Calculated properties

BiSSbTe2 (Cm)
functional: PBEsol
unit cell volume: 595.7 Å³
number of atoms in the cell: 20

PdPt5 (P-3m1)
functional: r2SCAN
unit cell volume: 366.2 Å³
number of atoms in the cell: 24
volume per atom: 15.26 Å³

As4BGa2In (Cm)
functional: MS1
volume of the unit cell: 348.1 Å³
number of formula units Z: 2

Cd5ZnSSe5 (R3)
functional: PBEsol
unit cell volume (hexagonal axes, Z = 3): 954.0 Å³

UHg2 (P6/mmm)
functional: MACE-MPA-0 (machine-learned potential)
unit-cell volume: 69.38 Å³
number of atoms in the cell: 3

PtAu (P4/mmm)
functional: PBE
unit cell volume: 33.41 Å³
number of formula units Z: 1

In2NbO5 (Pbcn)
functional: r2SCAN
cell volume: 880.0 Å³
number of atoms in the cell: 64
volume per atom: 13.75 Å³

Cr2Ta3 (I4/mmm)
functional: r2SCAN
cell volume V (10 atoms): 153.4 Å³

Heusler Co2GaMn
functional: PBEsol
unit cell volume (16 atoms): 178.8 Å³

As2BIn (P3m1)
functional: PBEsol
unit-cell volume (4 atoms): 80.80 Å³
volume per atom: 20.20 Å³

SrZn2 (P6/mmm)
functional: r2SCAN
conventional cell volume: 75.00 Å³
number of formula units Z: 1

Ge2NaZn2 (I4/mmm)
functional: PBE+D3(BJ)
unit-cell volume (10 atoms): 190.1 Å³

Al3MgSr2 (Cm)
functional: MACE-MPA-0 (machine-learned potential)
volume of the unit cell (Z = 2): 319.5 Å³

ordered YGa1.5Al1.5B4O12 (P1)
functional: r2SCAN
unit cell volume: 371.6 Å³
number of atoms in the cell: 40

B1 LaS
functional: PBE
volume of the unit cell: 203.1 Å³
number of atoms in the cell: 8

B3Y7 (Pmmm)
functional: r2SCAN
unit cell volume (Z = 8): 1906 Å³

Bi5Sn3Tb (R3m)
functional: r2SCAN+rVV10
unit-cell volume (hexagonal axes): 1817 Å³
number of atoms in the cell: 54

PtSb32Sn16Zn15 (P-4)
functional: HSEsol
cell volume V: 1969 Å³
number of atoms in the cell: 64

Al2Cu3O6Sc (C2/m)
functional: r2SCAN
unit cell volume: 259.7 Å³
number of formula units Z: 2
volume per atom: 10.82 Å³

CrMnO3 (Ibca)
functional: r2SCAN
unit-cell volume: 810.4 Å³
number of atoms in the cell: 80

Au2DyIn (Fm-3m)
functional: PBE
volume of the unit cell (Z = 4): 342.7 Å³
volume per atom: 21.42 Å³

tetragonal As2BaNi2
functional: SCAN
conventional cell volume (10 atoms): 198.2 Å³

Se4TaV (C2/m)
functional: r2SCAN+rVV10
unit cell volume (12 atoms): 262.1 Å³

Heusler HfRu2Sn
functional: r2SCANh
cell volume: 260.5 Å³
number of atoms in the cell: 16